Computed values

TlGeTe2 (C2/c); r2SCAN+rVV10; magnetic moment: 0.00 μB/formula unit
HfZrMoTiO8 (P222); LDA (remark: another spin order may be lower); magnetic moment: 1.94 μB/formula unit
tantalum chromium boride TaCrB4 (P6/mmm); PBEsol (remark: other calculations of this phase find no net moment); magnetic moment: 1.73 μB/formula unit
Cs2Fe2AsP (P4mm); r2SCAN; magnetic moment: 0.00 μB/formula unit
lithium cobalt gallium fluoride Li2CoGaF7 (Imma); r2SCAN (remark: another spin order may be lower); magnetic moment: 3.00 μB/formula unit
L10 FeNi (P4/mmm); WC; magnetic moment: 3.12 μB/formula unit
samarium copper antimonide SmCuSb2 (P4/nmm); r2SCAN (remark: other calculations of this phase find no net moment); magnetic moment: 5.55 μB/formula unit
titanium niobium oxide TiNbO4 (I4_1md); r2SCAN+U; magnetic moment: 0.00 μB/formula unit
sodium platinum boride Na3Pt13B2 (P6/mmm); r2SCAN; magnetic moment: 0.00 μB/formula unit
rubidium nickel rhenium oxide RbNiRe2O8 (P-3); r2SCAN (remark: another spin order may be lower); magnetic moment: 1.00 μB/formula unit
Ca2Al2(B2O5)(BO3)2 (C2/c); r2SCAN; magnetic moment: 0.00 μB/formula unit
Zr5SnBi2 (C2/m); PBE; magnetic moment: 0.00 μB/formula unit
double perovskite Sr2MgReO6; r2SCAN; magnetic moment: 1.0 μB/formula unit
intermetallic MnFe5Al4 (P4/mmm); PBEsol (remark: doubtful; another spin order may be lower); magnetic moment: 1.52 μB/formula unit
Al2Te2S (Cc); r2SCAN+rVV10; magnetic moment: 0.00 μB/formula unit
cubic perovskite potassium trifluoronickelate (Pm-3m); r2SCAN (remark: not the ground state); magnetic moment: 2.0 μB/formula unit
Ba2CO2F4 (C2/m); r2SCAN; magnetic moment: 0.00 μB/formula unit
ErB2C (Pmma); PBEsol (remark: another spin order may be lower); magnetic moment: 2.48 μB/formula unit
Ca2VOsO6 (P21/c); PBE+U; magnetic moment: 1.0 μB/formula unit
Ag2GeTeS2 (Cmc2_1); r2SCAN+rVV10; magnetic moment: 0.00 μB/formula unit
magnesium beryllium fluoride MgBe2F6 (C2/c); r2SCAN; magnetic moment: 0.00 μB/formula unit
zinc pyroarsenate (C2/m); r2SCAN; magnetic moment: 0.00 μB/formula unit
Ti2V3S4Se6 (P3m1); LDA (remark: another spin order may be lower); magnetic moment: 2.21 μB/formula unit
intermetallic Y6ScAl2 (C2/m); r2SCAN; magnetic moment: 0.00 μB/formula unit
potassium titanium oxide KTiO2 (R-3m); r2SCAN (remark: the magnetic order is undecided); magnetic moment: 0.00 μB/formula unit
AlGe (P-1); revTPSS; magnetic moment: 0.00 μB/formula unit
zirconium monogermanide (Pnma); r2SCAN; magnetic moment: 0.00 μB/formula unit
C15 ZrCo2 (Fd-3m); r2SCAN; magnetic moment: 2.03 μB/formula unit
rubidium manganese chloride RbMnCl4 (P2_1/c); r2SCAN+U; magnetic moment: 4.00 μB/formula unit
AgAsS (Pnma); r2SCAN+rVV10; magnetic moment: 0.00 μB/formula unit
In3AsS6 (P-1); r2SCAN+rVV10; magnetic moment: 0.00 μB/formula unit
intermetallic Fe3Pd3Pt2 (C222); r2SCAN; magnetic moment: 11.59 μB/formula unit